TlErTe₂ (R3̄m, No. 166), T = 300 K / r2SCAN+rVV10 / median MFP of heat-carrying phonons 16 nm / median group velocity of heat-carrying phonons 1.4 km/s / median phonon lifetime (heat-carrying modes) 11 ps
VTeSe₄ (P1̄, No. 2) / r2SCAN+rVV10 / absolute local spin moment on V including SOC 0.90 μB
Pd₃CuS (P2₁, No. 4) / DFT-r2SCAN / Pd-4d N(EF) per eV per Pd atom 0.43 / Cu-3d N(EF) per eV per Cu atom 0.25 / S-3p N(EF) per eV per S atom 0.59
CsFeMo₂O₈ (P3̄, No. 147), T = 300 K / r2SCAN+U / 90% quantile of the κL-weighted phonon frequency distribution 318 cm-1
Au4Sb (I4/m) / DFT-r2SCAN / absorption cross section per unit volume of a small sphere in water from 400 to 700 nm 15 μm²/μm³ / absorption cross section per unit volume of a small sphere in water from 700 to 1350 nm 2.9 μm²/μm³
Ti₈PdCu₃ (P4/mmm, No. 123) / DFT-r2SCAN / R at λ = 450 nm 57 % / R at λ = 550 nm 63 % / R at λ = 633 nm 63 % / R at λ = 650 nm 62 %
tetragonal Sr₄As₂O (001)/tetragonal zinc germanium arsenide (100) stack / r2SCAN+rVV10 with HSE06 band edges / valence band offset Ev(film) − Ev(substrate) -0.52 eV / conduction band offset Ec(film) − Ec(substrate) 0.21 eV
TaS₄ (C2/c, No. 15), p-type transport / HSE06 with spin–orbit coupling / thermoelectric power at 300 K and a carrier density of 1e+18 cm⁻³ 614 uV/K / thermoelectric power at 300 K and a carrier density of 1e+19 cm⁻³ 416 uV/K / thermoelectric power at 300 K and a carrier density of 1e+20 cm⁻³ 221 uV/K / thermoelectric power at 300 K and a carrier density of 1e+21 cm⁻³ 59 uV/K
Ca₂ZrTiO₆ (C2/m, No. 12) / r2SCAN+D3(BJ)-ATM / low-frequency dielectric constant 79.9
CaIn (I4/mmm) / DFT-r2SCAN / atomic volume 28.2 Å^3/atom
RbLiScF₅ (C2/c, No. 15) / DFT-r2SCAN / nearest-neighbour bond length d(Li–F) 1.91 angstrom / nearest-neighbour bond length d(Sc–F) 2.02 angstrom / nearest-neighbour bond length d(Rb–F) 2.72 angstrom
RbAgS (Cmcm, No. 63) / r2SCAN+rVV10 / Rb 4p electron count per atom (filled states) 6.0 / occupied Rb 4p band centre relative to the VBM -10.74 eV / Ag 4d electron count per atom (filled states) 9.7 / occupied Ag 4d band centre relative to the VBM -3.65 eV / S 3p electron count per atom (filled states) 5.1 / occupied S 3p band centre relative to the VBM -1.80 eV